DFT results

monoclinic CuP3O8 in C2/m was studied in r2SCAN meta-GGA (remark: has imaginary modes), where its electronic permittivity equals 2.75, its refractive index equals 1.66, its birefringence equals 0.067, its reflectance below the gap equals 0.061, its electronic polarisability equals 12.9 Å³ per formula unit and its highest polar longitudinal frequency equals 1333 cm-1. Within DFT (PBEsol), trigonal RbCaSbI6 in P312 (+1.5% biaxial strain in the (0001) plane) is found to have a lowest optical phonon at the zone centre (negative if imaginary) of 11.30 cm⁻¹. pyrochlore Lu2Ti2O7 in Fd-3m was studied in TASK, where its calculated band gap equals 3.53 eV. Within r2SCAN meta-GGA, tetragonal ZnAu2O4 in I41/amd is found to have a nearest neighbours (Zn–O) of 1.95 Å and a nearest neighbours (Au–O) of 2.00 Å. Within r2SCAN meta-GGA, rhombohedral Mg3Zn8Al in R3m is found to have an elastic constant (C11) of 112 GPa, an elastic constant (C12) of 59.7 GPa, an elastic constant (C13) of 52.5 GPa, an elastic constant (C33) of 130 GPa, an elastic constant (C44) of 19.3 GPa and an elastic constant (C14) of -5.5 GPa. Within HSE06 with spin–orbit coupling, electrons in stannite CuZn2InS4 in I-42m is found to have a Seebeck coefficient at 300 K (doping 1e+18 per cm³) of -281 μV/K, a Seebeck coefficient at 300 K (doping 1e+19 per cm³) of -113 μV/K and a Seebeck coefficient at 300 K (doping 1e+20 per cm³) of -30 μV/K. Within r2SCAN+rVV10 with HSE06 band edges, Pm-3n Nb3Pt(110) on Pnma Rb2ZnCl4(010) (remark: this method failed a lab check: a barrier's change between two metals on one substrate) is found to have an electron barrier of 1.59 eV and a hole barrier of 4.37 eV. Within r2SCAN meta-GGA, tetragonal Ba2CuSbO6 in I4/mmm is found to have a density of 6.79 g/cm³. A germanium antisite on the magnesium site in triclinic MgGe2O5 in P-1 was studied in r2SCAN with HSE06 band edges (remark: further charges may be stable), where its emission width at 300 K (hole capture at charge 0) equals 0.72 eV. Magnesium incorporated on the yttrium sublattice in CaFe2O4-type strontium yttrate (site 4c at 0.08 0.25 0.39) was studied in r2SCAN with HSE06 band edges, where its transition level above valence band (0/-1) equals 1.09 eV and its transition level below conduction band (0/-1) equals 4.21 eV. Within HSE06 hybrid DFT, SrPbBr2F2 in P4mm is found to have a calculated band gap of 4.32 eV. Within r2SCAN with spin–orbit coupling, conduction electrons in tetragonal MgGa2GeN4 in I-42m is found to have a Seebeck coefficient at 600 K (doping 1e+18 per cm³) of -384 μV/K, a Seebeck coefficient at 600 K (doping 1e+19 per cm³) of -196 μV/K and a Seebeck coefficient at 600 K (doping 1e+20 per cm³) of -63 μV/K.